Computed values

compound & theory & remark & insulator mass density ρ [g cm⁻³] & relative permittivity of the insulating film at optical frequencies \\
\hline
a-La0.8Zr0.2O1.6/4H-SiC heterojunction & r2SCAN & a learned potential made the glass & 6.03 & 4.28 \\
a-SmYO3/GaN heterojunction & r2SCAN & a learned potential made the glass & 5.979 & 3.863 \\
amorphous Lu0.6Sc0.4O1.5 on 4H-SiC & r2SCAN & a learned potential made the glass & 7.138 & 3.816 \\
a-Al2Sn2O7/3C-SiC heterojunction & r2SCAN & a learned potential made the glass; this method failed its lab check & 4.814 & 3.376 \\
a-Y2O3/Ge heterojunction & r2SCAN & a learned potential made the glass; this method failed its lab check & 4.997 & 3.810 \\
amorphous Si0.7Nb0.3O2.15 on 4H-SiC & r2SCAN & a learned potential made the glass & 2.490 & 2.463 \\